Calculated properties

formula & symmetry & method & result \\
\hline
Ca$_2$AgGe & No. 225 & r2SCAN & average Bader volume per Ca atom 14.4 Å3; average Bader volume per Ag atom 30.5 Å3; average Bader volume per Ge atom 36.6 Å3 \\
ZnInAsTe & No. 160 & r²SCANh & E$_{form}$ -0.51 eV/atom \\